According to EAM (force field), CoNi2Pt2 in C2 has a cell volume V of 122.5 Å³, a number of atoms in the cell of 10 and a volume per atom of 12.25 Å³.

At the DFT-PBEsol level, Cu2HgSiO4 in Pmn21 shows a unit cell volume (16 atoms) of 189.5 Å³.

At the PET-OMat-S (machine-learned potential) level, CdCN2 (cadmium carbodiimide) in #12 shows a unit cell volume (Z = 2) of 109.8 Å³.

At the DFT-r2SCAN level, SnRhHf in #216 shows a volume of the conventional unit cell of 250.2 Å³ and a number of formula units Z of 4.

According to r2SCAN+rVV10, C12H14Cl2N2Sn in #14 has a cell volume V of 668.4 Å³ and a number of atoms in the cell of 62.

At the PET-OMat-S+D3(BJ) (machine-learned potential) level, antiperovskite Li3SeH shows a unit cell volume of 55.91 Å³ and a number of formula units Z of 1.

At the BLYP+SOC level, TaWC in P3m1 shows a volume of the conventional unit cell (Z = 1) of 41.42 Å³.

At the DFT-PBEsol level, Zn2RhSc in #139 shows a unit cell volume of 118.9 Å³ and a number of formula units Z of 2.

At the PBE+rVV10L level, Al4Pt in #139 shows a unit cell volume (10 atoms) of 157.4 Å³ and a volume per atom of 15.74 Å³.

According to DFT-r2SCAN, Co2RuScC in #123 has a volume of the conventional unit cell (5 atoms) of 59.20 Å³.

According to DFT-r2SCAN, CaTiC in P-3m1 has a unit-cell volume of 108.7 Å³ and a number of atoms in the cell of 6.

According to DFT-r2SCAN, Pd2LuCa in #225 has a volume of the unit cell (16 atoms) of 327.5 Å³ and a volume per atom of 20.47 Å³.